Ba3ScZn4 (P4/mmm) was studied in r2SCAN meta-GGA, where its rigidity modulus equals 18.7 GPa, its Young's modulus equals 46.8 GPa, its Poisson's ratio (μ) equals 0.25, its theoretical density equals 5.16 g/cm3, its K equals 30.7 GPa and its Ranganathan–Ostoja-Starzewski anisotropy index equals 0.44.
Mg11RhSr (#12) was studied in r2SCAN meta-GGA, where its rigidity modulus equals 19.8 GPa, its Young's modulus equals 51.3 GPa, its Poisson's ratio (μ) equals 0.29, its theoretical density equals 2.53 g/cm3, its K equals 41.6 GPa and its Ranganathan–Ostoja-Starzewski anisotropy index equals 1.2.